[r2SCAN+DMFT at 600 K with a fixed double counting] D03 GaFe₃, double counting: fixed, bands: r2scan, kelvin: 600: magnetic-ion share of the DMFT DOS at the gap edge where that share is smaller (0 if gapless or if a wide band sets the gap) = 0.00 %, average long-lived magnetic moment of the Fe atoms from DMFT = 1.39 Bohr magnetons
[r2SCAN+DMFT at 600 K with a fixed double counting] MnMo₂B₂ in P4/mbm, no. 127, double counting: fixed, bands: r2scan, kelvin: 600: magnetic-ion share of the DMFT DOS at the gap edge where that share is smaller (0 if gapless or if a wide band sets the gap) = 0.00 %